DFT results

Formula  Symmetry  Case  Method  Remark  Result
Ba8PtSi2O14  C2/m  mobile electrons  r²SCAN + SOC  -  Seebeck coefficient at 600 K (doping 1e+18 per cm³) -727 μV/K; Seebeck coefficient at 600 K (doping 1e+19 per cm³) -529 μV/K; Seebeck coefficient at 600 K (doping 1e+20 per cm³) -329 μV/K; Seebeck coefficient at 600 K (doping 1e+21 per cm³) -116 μV/K
anatase (TiO2)  -  Au interstitial  r²SCAN with HSE06 band edges  further charges may be stable  transition level above valence band (+3/+1) 2.36 eV; transition level below conduction band (+3/+1) 1.27 eV